crystal	symmetry	case	method	⟨δ⟩ relative to Ru metal [mm/s]
triclinic C14H8N2O9Ru3	P-1	Mössbauer hyperfine parameters of 99Ru	r²SCAN+rVV10	-0.07